Ag3Bi2NaNi4O24V6 (C2/c, no. 15), temperature: 200 by r2SCAN+U (remark: without scattering by spins) => lattice thermal conductivity in its best direction at 200 K by the Boltzmann equation in r2SCAN+U 1.18 W/(m K), mean lattice thermal conductivity with one isotope of each element at 200 K by the Boltzmann equation in r2SCAN+U 1.16 W/(m K), lattice thermal conductivity along a at 200 K by the Boltzmann equation in r2SCAN+U 1.13 W/(m K), lattice thermal conductivity along b at 200 K by the Boltzmann equation in r2SCAN+U 1.16 W/(m K), lattice thermal conductivity along c at 200 K by the Boltzmann equation in r2SCAN+U 1.17 W/(m K)
VFeIr6 (P4/mmm) by r2SCAN + spin-orbit coupling => magnetic anisotropy constant 1.04 MJ/m³, magnetic anisotropy energy 0.72 meV per magnetic atom
sodium chloride (100) on top of gallium arsenide (110), lattice match 2 by r2SCAN+rVV10 => work of separation 0.278 J/m², shortest distance across 2.67 Å, interface dipole -1.26 eV
Pd2SbY, (11-20)-oriented film, about 11 Å thick (on the ordered crystal's own axes), with Au for the outermost Pd by r²SCAN => density of states within about 0.2 eV of the Fermi level 0.501 states/eV per atom